r2SCAN+rVV10 run on C4H12AgNSe5 [Cc] finished: density = 3.08 g/cm³
DFT (r2SCAN) run on Ti5P3 [P63/mcm] finished: states at the Fermi level = 0.87 per eV per atom
DFT (r2SCAN) run on TaON [C2/m] finished: electron Frohlich coupling = 1.77, electron polaron binding = 159 meV, mean longitudinal polar phonon = 88 meV
r2SCAN+rVV10 run on C10H8Br4CdN2 [P21/c] finished: field gradient Vzz (N) = -7.04 ×10²¹ V/m², field gradient's asymmetry (N) = 0.22, quadrupole coupling size (N) = 3.48 MHz, highest NQR line (N) = 2.80 MHz, field gradient Vzz (Cd) = -5.91 ×10²¹ V/m², field gradient's asymmetry (Cd) = 0.27